Task: estimate the PBE result for tetragonal CALYO (CaYAlO$_{4}$) in I4mm.
Answer: density 4.56 g/cm3, E$_{hull}$ (compound itself excluded from the hull) 47 meV atom⁻¹ and atomisation energy per atom 6.32 eV per atom